Simulation summary

r2SCAN+D4 predicts that demicheleite-(I) (BiSI) (Pnma) has a density of 6.48 g/cc and a ΔE vs. competing phases of -15 meV atom⁻¹. Experiment gives BiSI (Pnma) a density of 6.87 g/cm³ (298 K, X-ray).
HSE (33% exact exchange) defect energies in mass action predicts that (S, Cd)-codoped CuI (10^15.1 and 10^15 cm⁻³, respectively) grown at 350 °C and an anion share of 0.75 has a log₁₀(p/cm⁻³) of 20.12, a common logarithm of the compensating charge per cubic centimetre of 13.91, a log₁₀ solid solubility (cm⁻³) of 17.57 and a dopant supersaturation of -0.306 eV.
HSE06 predicts that scheelite-type LiBiF$_{4}$ has a net spin moment of 0.00 μ_B/atom.
r2SCAN predicts that Mo3Zn2C (P4132) has a mean atomic volume of 13.2 Å³/atom.